At the r2SCAN meta-GGA level, SrCa3Al4Si4 (space group P-6m2) shows a crystal density of 2.57 g/cc, an energy relative to competing phases of 7 meV atom⁻¹, a cohesive energy of 3.87 eV per atom and a total DOS at the Fermi energy of 0.33 per eV per atom.

At the r2SCAN+U level, CaLaCrTiO6 (space group Pc) shows a mean atomic volume of 11.5 Å3/atom.

At the r2SCAN meta-GGA level, Ti2P (space group P-62m) shows an imaginary part of the interband dielectric function at 0.5 eV of 47, an imaginary part of the interband dielectric function at 0.75 eV of 41, an imaginary part of the interband dielectric function at 1 eV of 35, an imaginary part of the interband dielectric function at 1.25 eV of 47, an imaginary part of the interband dielectric function at 1.5 eV of 47 and an imaginary part of the interband dielectric function at 2 eV of 22.

At the r2SCAN meta-GGA level, PaGe3 (space group Pm-3m) shows a D(EF) of 0.64 per eV per atom.

According to HSE06+BSE, Ta2O5 (space group Cmmm) (at 3 GPa) has an exciton binding energy (lowest direct state) of 0.507 eV and a n_BSE(589 nm) of 2.364. As measured, Ta2O5 (phase not stated) at ambient pressure has a refractive index of 2.28 (at 400 nm).

At the r2SCAN+U shifted to the HSE06 gap level, Sc3WO7 (space group C2221) shows a theoretical absorption onset relative to the band gap of 0.43 eV, a direct absorption onset at α = 10 μm⁻¹ of 3.86 eV, an α_dir(589 nm) of 0.12 per μm and a theoretical maximum power conversion efficiency of a 0.5 μm thick solar cell from direct absorption of 10.3 %.

According to r2SCAN meta-GGA, the Sc2FeZnC (001) surface (space group P4/mmm) (outermost layer half a plane of FeZn, subsurface Sc2C) has a local magnetic moment of the topmost Fe atoms of 2.44 μ_B.

According to r2SCAN meta-GGA, AgScHfS4 (space group Imma) (at 300 K) has a Λ_median of heat-carrying phonons of 46 nm, a median group velocity of heat-carrying phonons of 2.0 km s⁻¹ and a median relaxation time τ of the heat carriers of 21 ps.

According to r2SCAN meta-GGA, CTGS (Ca3Ga3TaSi2O14) (space group P321) (remark: without LO-TO splitting) has a top zone-centre optical mode of 998 cm^-1.

At the r2SCAN+SOC level, holes in InS (space group P63/mmc) shows a Seebeck coefficient at 300 K and a carrier concentration of 1e+18 cm⁻³ of 468 μV/K, a Seebeck coefficient at 300 K and a carrier concentration of 1e+19 cm⁻³ of 273 μV/K and a Seebeck coefficient at 300 K and a carrier concentration of 1e+20 cm⁻³ of 105 μV/K.

At the r2SCAN+SOC level, Rb2Se2O7 (space group C2/c) shows a spin splitting of the valence band of 0.00 meV, a valence-band spin-splitting constant of 0.00 eV Å, a conduction-band spin splitting of 0.00 meV and a spin-splitting parameter α of the conduction band of 0.00 eV Å.

According to DFT (PBEsol), CsK2Li3Se3O12 (space group Imm2) (remark: doubtful: the cell's symmetry or starting geometry may have kept it from a lower structure) has a CBM effective mass of 0.67 m₀.

At the r2SCAN meta-GGA level, Ba5Re3O15Br (space group P63cm) shows an ab-plane hole mass of 20 m₀ and a c-axis hole effective mass of 12 m₀.

At the HSE06+SOC level, electrons in Li2PtH6 (space group Fm-3m) shows a maximum PF/τ at 300 K of 8.3 ×10¹⁰ W/(m K² s), a maximum PF/τ at 600 K of 23 ×10¹⁰ W/(m K² s) and a maximum PF/τ at 900 K of 42 ×10¹⁰ W/(m K² s).

According to r2SCAN meta-GGA, K2Pd3Ag (space group R-3m) has an average Bader volume of K of 17.6 Å^3, an average Bader volume of Pd of 22.6 Å^3 and an average Bader volume of Ag of 21.5 Å^3.

According to r2SCAN+U, Li4SnVO6 (space group C2) has an average vanadium spin moment with its induced spin polarisation included of 1 μ_B.

At the r2SCAN+rVV10 level, BaAsSe3 (space group P21/c) (at 300 K) shows a third- to second-order force ratio F3/F2 in percent at classical thermal displacements of 19, a percentage of the inverse lifetime of heat-carrying phonons due to four-phonon collisions of 10 and a 100 × κC/(κP + κC) of 14.

According to rVV10, C20H18N4 (space group P-1) has a lattice constant a of 5.815 Å, a b-axis lattice constant of 8.065 Å, a lattice constant c of 8.712 Å, a crystal density of 1.335 g/cc and an avg. NN distance rNN of 1.153 Å.

According to r2SCAN meta-GGA, LaMg2GeN (space group Cmcm) has a real part of the dielectric function at 633 nm of 17 and an imaginary part of the dielectric function at 633 nm of 13.

At the r2SCAN+rVV10 level, cadmium indium selenide (CdIn2Se4) (space group I-42m) shows a crystal density of 5.50 g/cc, an energy relative to competing phases of -23 meV atom⁻¹ and a cohesive energy of 3.20 eV per atom. As measured, CdIn2Se4 (tetragonal pseudocubic, P-42m) has a density of 5.54 g/cm³.

According to r2SCAN meta-GGA, Sr2Pd3AuGa4 (space group P-4m2) has a Vzz at the Sr nucleus of 0.93 ×10²¹ V/m², a η of the EFG at Sr of 0.58, an absolute value of eQV_zz/h at the strontium nucleus of 6.88 MHz and a position of the highest-frequency peak in the strontium NQR spectrum of 1.11 MHz.

At the r2SCAN meta-GGA level, La2MgCoAl (space group P4/mmm) shows a C11 of 86.1 GPa, a C12 of 22.5 GPa, a C13 of 33.4 GPa, a C33 of 116 GPa, a C44 of 23.1 GPa and a C66 of 11.1 GPa.

According to r2SCAN meta-GGA, Ti2Be3Ge (space group P63/mmc) (remark: the magnetic order is undecided) has a magnetic moment per atom of 0.29 μ_B/atom.

According to r2SCAN meta-GGA, Mg5AgGa2 (space group Pbam) has an imaginary part of the interband dielectric function at 0.5 eV of 148, an imaginary part of the interband dielectric function at 0.75 eV of 70, an imaginary part of the interband dielectric function at 1 eV of 58, an imaginary part of the interband dielectric function at 1.25 eV of 47, an imaginary part of the interband dielectric function at 1.5 eV of 35 and an imaginary part of the interband dielectric function at 2 eV of 22.